Task: estimate the learned potential, on a structure that it relaxed and DFT didn't result for the (0001) facet of hexagonal Zr6AlN4 (space group P6_3/mmc, hexagonal).
Answer: MLIP adsorption energy of CO at the MLIP-relaxed geometry, without DFT relaxation -3.23 eV